Calculated properties

We ran DFT (r2SCAN) on Ba3Pd4P4 (Pmmm) and found that its ħω_p (intraband, unscreened) is 3.11 eV, its smallest principal Drude plasma energy ħω_p is 2.68 eV, its lowest plasmon excitation energy is 12.29 eV, its solar-weighted absorptance of an optically thick sample is 58 %, its daylight transmission at 10 nm thickness is 47 % and its energy width ΔE of the hyperbolic window is 0.00 eV.
When Ga4MnBeSe8 (P-4) is calculated with DFT (r2SCAN), the mean Mn spin magnetic moment including the spin polarization it induces is 5 μB.
When IrRu5Ti2 (Amm2) is calculated with DFT-PBEsol, the B0 is 281 GPa.
When Co3F8·2H2O (P-1) is calculated with r2SCAN+U shifted to the HSE06 gap, the theoretical absorption onset energy minus bandgap is 0.09 eV, the direct absorption edge (α = 10 μm⁻¹) is 3.06 eV, the direct optical absorption coefficient α at λ = 589 nm is 1.7 per μm and the limiting efficiency of a 0.5-micrometre-thick solar cell based on the direct absorption spectrum is 17.6 %.
We ran DFT (r2SCAN) on CuBS2 (I-42d) and found that its lowest zone-centre optic mode frequency (negative when imaginary) is 103.8 cm-1, its average high-frequency dielectric constant is 7.784 and its static refractive index n(0) averaged over directions is 2.790.
When the In0.6875Al0.3125As–InP heterointerface, coherently strained to (001)-oriented InP is calculated with HSE06 + SOC, the conduction band offset of InP with respect to In0.6875Al0.3125As is 0.0386 eV, the valence band offset of In0.6875Al0.3125As with respect to InP is 0.342 eV, the theoretical bandgap of In0.6875Al0.3125As is 1.00 eV and the theoretical bandgap of InP is 1.38 eV.
We ran PET-OMat-S (machine-learned potential) on AlAgYLa (P4mm) and found that its average volume per atom is 25.7 Å^3/atom.
We ran r2SCAN+rVV10 with HSE06 band edges on a SrPd2(100) contact on InGa3N4(010) [wurtzite (11-20)] (remark: this method failed a lab check: a barrier's change between two metals on one substrate) and found that its Ec − EF at the interface is 0.720 eV and its EF − Ev at the interface is 1.47 eV.
When Al2In2P3As (R3m) is calculated with hybrid DFT (HSE06) (remark: without LO-TO splitting), the highest phonon wavenumber at q = 0 (without LO–TO splitting) is 444 cm-1.
When Fe4(C2O4)(PO4)2·2H2O (P2_1/c) is calculated with r2SCAN+U+rVV10, the magnetization M is 0.00 μB per atom.
When C15H12N4O2 (P-1) is calculated with r2SCAN+rVV10 shifted to the HSE06 gap, the theoretical absorption onset energy minus bandgap is 0.05 eV, the direct absorption edge (α = 10 μm⁻¹) is 2.95 eV, the direct optical absorption coefficient α at λ = 589 nm is 0.00 per μm and the limiting efficiency of a 0.5-micrometre-thick solar cell based on the direct absorption spectrum is 5.2 %.
When Rh2MgYSi2 (P-3m1) is calculated with DFT (r2SCAN), the Y-4d N(EF) per eV per Y atom is 0.46, the Rh-4d N(EF) per eV per Rh atom is 0.42 and the Si-3p N(EF) per eV per Si atom is 0.35.